{"formula": "tetragonal In3MgSn4", "sg": "P4/mmm", "xc": "r2SCAN", "density of states at the Fermi level [per eV per atom]": 0.44}
{"formula": "PdAu4Al", "sg": "Amm2", "xc": "PBEsol", "formation enthalpy [eV per atom]": -0.3}
{"formula": "trigonal Ba3Mn2O9W", "sg": "P-3m1", "case": "(0001)-oriented surface, top layer half a layer of Mn, then BaO3", "xc": "r2SCAN", "vacuum work function [eV]": 3.0}
{"formula": "orthorhombic Ag3Sn", "sg": "Cmcm", "lab value": "Ag3Sn (Pmmn): band gap = 0 eV (a metal, no gap)", "xc": "r2SCAN", "calculated SOC-corrected band gap [eV]": 0.00}
{"formula": "tetragonal Ca4As2O(001) covered by hexagonal Hf(10-10)", "xc": "r2SCAN+rVV10", "shortest interfacial contact distance [Å]": 3.06, "interfacial dipole [eV]": 1.85}
{"formula": "rhombohedral Sb8Te3", "sg": "R-3m", "xc": "rev-vdW-DF2", "mean density of states in a window of roughly ±0.4 eV centred on E_F [states/eV per atom]": 0.205}
{"formula": "trigonal C6H16ClN", "sg": "P31c", "xc": "r2SCAN+rVV10", "average electron effective mass [m_e]": 3.80}
{"formula": "CsLiZnF6", "sg": "P312", "case": "on the lattice of CsLiHgF6", "xc": "PBEsol", "remark": "without LO-TO splitting", "ω_max(Γ) [cm^-1]": 438}
{"formula": "tetragonal MnPd2V", "sg": "P4/mmm", "xc": "r2SCAN", "450 nm reflectance [%]": 66, "550 nm reflectance [%]": 59, "633 nm reflectance [%]": 57, "650 nm reflectance [%]": 57}
{"formula": "orthorhombic AsHPd2Sr", "sg": "Cmcm", "xc": "r2SCAN", "abs. cross section per particle volume (small sphere in water, 400–700 nm) [μm²/μm³]": 18, "abs. cross section per particle volume (small sphere in water, 700–1350 nm) [μm²/μm³]": 12}
{"formula": "trigonal B2F2PbS3", "sg": "P31m", "xc": "HSE06", "calculated band gap [eV]": 4.1}
{"formula": "PtSnSe4", "sg": "C2/m", "xc": "r2SCAN+rVV10", "average electron effective mass [m_e]": 0.54}
{"formula": "monoclinic CaF8In2", "sg": "C2/m", "xc": "r2SCAN", "magnitude of e²qQ/h at the In site [MHz]": 320, "highest ν_NQR(In) [MHz]": 51.2}
{"formula": "ordered Hf0.5Zr0.5O2", "sg": "Pc", "case": "substitutional Ga impurity at the Hf site, ordered alloy structure", "xc": "PBE0", "ε(0/−) − E_v [eV]": 1.24}
{"formula": "tetragonal MgH2(100) covered by hexagonal MoTe2(0001)", "xc": "r2SCAN+rVV10", "W_sep [J m⁻²]": 0.225, "shortest interfacial contact distance [Å]": 3.09, "interfacial dipole [eV]": -0.357}
{"formula": "triclinic S8V7", "sg": "P-1", "case": "T = 300 K", "xc": "r2SCAN", "phononic part of the thermal conductivity [W/(m K)]": 8.8, "isotopically pure lattice thermal conductivity [W/(m K)]": 8.8, "lattice thermal conductivity at a grain size of 100 nm [W/(m K)]": 5.3, "lattice thermal diffusivity [mm²/s]": 3.9, "isochoric heat capacity Cv [MJ/(m³ K)]": 2.26, "heat-capacity-weighted anharmonic phonon linewidth as a percentage of frequency": 0.83}